Formula  Symmetry  Theory  Unit-cell volume [Å³]  Number of formula units Z
SrPbNb4O12  No. 10  SevenNet-l3i5 (machine-learned potential)  253.8  1
MgPtP  No. 187  r2SCAN meta-GGA  50.93  1